Calculated properties

monoclinic GeH₂S₃ in Cc | HSE06 | calculated band gap: 3.99 eV
monoclinic AgHgGaTe₃ in Cc | HSE06+D3 | volume: 30.6 Å³/atom
rhombohedral FeF3 in R-3c | HSE03 (remark: not the ground state; doubtful) | calculated gap between filled and empty levels: 3.559 eV | largest spin moment on one atom: 4.401 μB; vs experimental value: ordered moment = 4.45 μB (rhombohedral, for Fe, neutron diffraction)
tetragonal ReAlGe in I4mm, element: Ge | PBEsol, harmonic | lowest optical phonon at Γ (negative if imaginary) by PBEsol: 187 cm⁻¹ | highest phonon at Γ without the LO shift by PBEsol: 392 cm⁻¹ | lowest phonon among the waves that double the cell (negative if imaginary) by PBEsol: 126 cm⁻¹ | most imaginary phonon (negative, or 0 if there is none) by PBEsol: 0 cm⁻¹ | top of the phonon spectrum by PBEsol: 404 cm⁻¹ | mean phonon frequency by PBEsol: 225 cm⁻¹
cubic Co₂FeSi in Fm-3m | r2SCAN | volume: 11.0 Å³/atom
monoclinic LiNiSi₂O₆ in C2/c | r2SCAN+U | density: 3.67 g/cm³ | energy above competing phases: 62 meV/atom
monoclinic LiAuI₄ in P2₁/c | HSE06 | calculated least direct gap: 1.37 eV
orthorhombic RbKZnBr₄ in Cmcm | r2SCAN | density: 3.21 g/cm³ | energy above competing phases: 26 meV/atom | cohesive energy: 2.80 eV/atom